We ran HSE06 on F on O's site next to Ga on Hf's site in HfZrO4 (space group Pc) (an ordered alloy) (remark: the host may rearrange around F_O–Ga_Hf(-2)) and found that its metastable (1-/2-) double acceptor level above the valence band is 4.78 eV and its metastable (1-/2-) double acceptor level below the conduction band is 0.80 eV.

When a vacancy of O next to a vacancy of Sn in rutile SnO2 (space group P42/mnm) is calculated with r2SCAN (remark: the host may rearrange around v_O–v_Sn(+1); v_O–v_Sn can rearrange into a lower defect), the metastable (1+/0) donor level above the valence band is 0.69 eV.

We ran r2SCAN on a vacancy on the gallium sublattice neighboring an interstitial hydrogen atom in beta-Ga2O3 (remark: the host may rearrange around v_Ga–H_i(+1); v_Ga–H_i can rearrange into a lower defect) and found that its metastable (1+/0) donor level above the valence band is 0.73 eV.

When a vacancy on the nitrogen sublattice neighboring an interstitial hydrogen atom in sinoite (Si2N2O) is calculated with r2SCAN (remark: v_N–H_i can rearrange into a lower defect), the metastable (2+/1+) double donor level above the valence band is 1.71 eV and the metastable (1-/2-) double acceptor level above the valence band is 4.04 eV.